Calculated properties

1. MgCoF5 in C2/c: r2SCAN+U and HSE06 electronic dielectric constant 2.32, optical index n 1.52, birefringence 0.071, sub-gap reflectivity R 0.043, high-frequency polarizability α_∞ 6.10 Å³ per formula unit, ω_LO,max 736 cm⁻¹
2. orthorhombic La2SbSe in Imma, #74: SevenNet-0 (machine-learned potential) atomic volume 32.0 Å3/atom
3. monoclinic Ga2Cu3Pt4 in C2/m, #12: DFT (r2SCAN) CIELAB lightness L* 82, CIELAB a* 1, CIELAB b* (+ yellow, − blue) 11, C* (CIELAB color) 11
4. Hf2PbC in P63/mmc: DFT (r2SCAN) worst-axis ρ_0λ 38.9 ×10⁻¹⁶ Ω m²